DFT results

compound & space group & case & functional & remark & result \\
\hline
α-molybdenum(VI) oxide & - & H in an interstitial position (H$_\text{i}$) & r2SCAN+rVV10 with HSE06 band edges & further charges may be stable & unpaired electrons (charge +1) 0.00; unpaired electrons (charge 0) 1 \\
HfAs$_{8}$O$_{18}$ & C2/c & substitutional S impurity at the O site (S$_\text{O}$), site 8f at 0.2 0.44 0.56 & r2SCAN with HSE06 band edges & further charges may be stable & unpaired electrons (charge +4) 0.00; unpaired electrons (charge +3) 1; unpaired electrons (charge +2) 0.00; unpaired electrons (charge +1) 1; unpaired electrons (charge 0) 0.00 \\
monoclinic Dy2O3 & C2/m & N on O's site, site 2a at 0 0 0 & r2SCAN with HSE06 band edges & further charges may be stable & unpaired electrons (charge +3) 0.00; unpaired electrons (charge 0) 1; unpaired electrons (charge -1) 0.00 \\
chalcopyrite copper aluminum sulfide & - & substitutional Mg impurity at the Al site (Mg$_\text{Al}$) & r2SCAN with HSE06 band edges & - & unpaired electrons (charge 0) 1; unpaired electrons (charge -1) 0.00 \\
Cd2B2O5 & P-1 & B vacancy, site 2i at 0.32 0.87 0.18 & r2SCAN with HSE06 band edges & - & unpaired electrons (charge +2) 1; unpaired electrons (charge +1) 0.00; unpaired electrons (charge 0) 1; unpaired electrons (charge -1) 0.00; unpaired electrons (charge -2) 1; unpaired electrons (charge -3) 0.00 \\
Sr2Zn2O2SeS & P3m1 & Sr vacancy, site 1b at 1/3 2/3 0.49 & r2SCAN with HSE06 band edges & - & unpaired electrons (charge -1) 1; unpaired electrons (charge -2) 0.00 \\
BiLaBa$_{2}$O$_{6}$ & C2/m & substitutional Mn impurity at the Bi site (Mn$_\text{Bi}$) & r2SCAN with HSE06 band edges & further charges may be stable & unpaired electrons (charge +3) 5; unpaired electrons (charge +2) 4; unpaired electrons (charge +1) 5; unpaired electrons (charge 0) 4; unpaired electrons (charge -1) 3; unpaired electrons (charge -4) 4 \\
ordered SrSe$_{0.25}$S$_{0.75}$ & C2/m & substitutional Co impurity at the Sr site (Co$_\text{Sr}$), site 4i at 0.37 0 0.13 & r2SCAN+rVV10 with HSE06 band edges & further charges may be stable & unpaired electrons (charge +3) 4; unpaired electrons (charge 0) 3; unpaired electrons (charge -1) 2 \\
KTlO2 & R-3m & N on O's site & r2SCAN with HSE06 band edges & - & unpaired electrons (charge +3) 2; unpaired electrons (charge +2) 1; unpaired electrons (charge +1) 0.00; unpaired electrons (charge 0) 1; unpaired electrons (charge -1) 0.00 \\
MgZnSe2 & Pmn21 & Zn vacancy & r2SCAN+rVV10 with HSE06 band edges & - & unpaired electrons (charge +2) 0.00; unpaired electrons (charge -1) 1; unpaired electrons (charge -2) 0.00 \\
SrCa5S6 & C2/m & Li on Ca's site, site 4g at 0 0.33 0 & r2SCAN with HSE06 band edges & - & unpaired electrons (charge +1) 0.00; unpaired electrons (charge 0) 1; unpaired electrons (charge -1) 0.00 \\
AlZn$_{2}$O$_{2}$N & Cmc2$_{1}$ & substitutional C impurity at the N site (C$_\text{N}$) & r2SCAN with HSE06 band edges & further charges may be stable & unpaired electrons (charge +1) 2; unpaired electrons (charge 0) 1; unpaired electrons (charge -1) 0.00 \\
ordered CuAlSe$_{1.5}$S$_{0.5}$ & C2 & substitutional N impurity at the S site (N$_\text{S}$) & r2SCAN with HSE06 band edges & further charges may be stable & unpaired electrons (charge 0) 1; unpaired electrons (charge -1) 0.00 \\
NASICON-type BaZr$_{4}$P$_{6}$O$_{24}$ & - & Ba antisite on the Zr site (Ba$_\text{Zr}$), site 6c at 0 0 0.15 & r2SCAN with HSE06 band edges & further charges may be stable & unpaired electrons (charge -1) 1; unpaired electrons (charge -2) 0.00 \\
AlGa$_{2}$Sb$_{3}$ & I$\bar{4}$m2 & substitutional O impurity at the Sb site (O$_\text{Sb}$), site 4f at 0 0.5 0.58 & r2SCAN+rVV10 with HSE06 band edges & - & unpaired electrons (charge +1) 0.00; unpaired electrons (charge 0) 1; unpaired electrons (charge -1) 0.00; unpaired electrons (charge -2) 1; unpaired electrons (charge -3) 0.00 \\
V$_{2}$SnSrO$_{8}$ & C2/c & substitutional Li impurity at the Sr site (Li$_\text{Sr}$) & r2SCAN with HSE06 band edges & further charges may be stable & unpaired electrons (charge 0) 1; unpaired electrons (charge -1) 0.00 \\
La$_{2}$Si$_{2}$O$_{7}$ (lanthanum disilicate) & C2/m & O interstitial (O$_\text{i}$) & r2SCAN with HSE06 band edges & - & unpaired electrons (charge +2) 0.00; unpaired electrons (charge +1) 1; unpaired electrons (charge 0) 0.00; unpaired electrons (charge -1) 1; unpaired electrons (charge -2) 0.00 \\
CdAl4As4Se & R3m & Mg on Al's site, site 3a at 0 0 0.59 & r2SCAN with HSE06 band edges & further charges may be stable & unpaired electrons (charge 0) 1; unpaired electrons (charge -1) 0.00 \\
NaI$_{3}$O$_{8}$ & P$\bar{4}$ & vacant Na site (Va$_\text{Na}$), site 1c at 0.5 0.5 0 & r2SCAN with HSE06 band edges & - & unpaired electrons (charge +3) 2; unpaired electrons (charge -1) 0.00 \\
ScVO$_{4}$ (scandium vanadate) & Cmcm & vacant Sc site (Va$_\text{Sc}$) & r2SCAN with HSE06 band edges & further charges may be stable & unpaired electrons (charge +2) 1; unpaired electrons (charge +1) 0.00; unpaired electrons (charge -1) 0.00; unpaired electrons (charge -2) 1; unpaired electrons (charge -3) 0.00 \\
ordered MgSnAs$_{1.5}$P$_{0.5}$ & C2 & vacant Mg site (Va$_\text{Mg}$) & r2SCAN+rVV10 with HSE06 band edges & - & unpaired electrons (charge +2) 0.00; unpaired electrons (charge +1) 1; unpaired electrons (charge 0) 0.00; unpaired electrons (charge -2) 0.00 \\
Rb$_{4}$Th$_{2}$P$_{6}$Se$_{18}$ & P$\bar{1}$ & vacant Th site (Va$_\text{Th}$), site 2i at 0.19 0.78 0.28 & r2SCAN+rVV10 with HSE06 band edges & further charges may be stable & unpaired electrons (charge 0) 0.00; unpaired electrons (charge -1) 1; unpaired electrons (charge -2) 0.00 \\
B-type scandia & C2/m & substitutional Cl impurity at the O site (Cl$_\text{O}$), site 2a at 0 0 0 & r2SCAN with HSE06 band edges & further charges may be stable & unpaired electrons (charge +1) 0.00; unpaired electrons (charge 0) 1 \\
hexagonal rubidium magnesium fluoride & P6$_{3}$/mmc & substitutional Sc impurity at the Mg site (Sc$_\text{Mg}$), site 2a at 0 0 0 & r2SCAN with HSE06 band edges & further charges may be stable & unpaired electrons (charge +1) 0.00; unpaired electrons (charge 0) 1 \\